{"compound": "Rb2NbSeBr4Cl", "space_group": "I4mm", "method": "r2SCAN", "remark": "doubtful", "directionally averaged hole effective mass (harmonic mean) [mₑ]": 1.316}
{"compound": "ordered Ga0.75Al0.25P", "space_group": "Cm", "method": "PBEsol", "directionally averaged hole effective mass (harmonic mean) [mₑ]": 0.295}
{"compound": "Pb2LaNbO6 (lead lanthanum niobium oxide)", "space_group": "I4/m", "method": "TASK", "directionally averaged hole effective mass (harmonic mean) [mₑ]": 0.691}
{"compound": "Ca2AuO2Cl", "space_group": "R-3m", "method": "r2SCAN", "remark": "doubtful", "directionally averaged hole effective mass (harmonic mean) [mₑ]": 7.508}
{"compound": "Y2PbSnO6", "space_group": "R-3", "method": "PBEsol", "remark": "doubtful", "directionally averaged hole effective mass (harmonic mean) [mₑ]": 7.597}
{"compound": "Ca2MgF6 (calcium magnesium fluoride)", "space_group": "I4/mmm", "method": "WC", "directionally averaged hole effective mass (harmonic mean) [mₑ]": 3.247, "elastic stiffness constant C11 [GPa]": 182.9, "elastic stiffness constant C12 [GPa]": 16.84, "elastic stiffness constant C13 [GPa]": 55.06, "elastic stiffness constant C33 [GPa]": 90.89}
{"compound": "Al2Ti2O7 (aluminum titanium oxide)", "space_group": "C2/m", "method": "AM05+U", "directionally averaged hole effective mass (harmonic mean) [mₑ]": 1.511}
{"compound": "SrNa2S2 (strontium sodium sulfide)", "space_group": "P-3m1", "method": "PBEsol", "remark": "doubtful", "directionally averaged hole effective mass (harmonic mean) [mₑ]": 1.610}
{"compound": "PbCd3Se2Te2", "space_group": "Amm2", "method": "LDA", "directionally averaged hole effective mass (harmonic mean) [mₑ]": 0.546}
{"compound": "InAsO4", "space_group": "C222_1", "method": "r2SCAN", "remark": "doubtful", "directionally averaged hole effective mass (harmonic mean) [mₑ]": 4.893}